Formula	Space group	Method	Configurational energy (I-4m2 ordering taken as zero) [meV per atom]
RbNaCdTe₂	P2/m	MACE-MPA-0 (machine-learned potential)	-14.92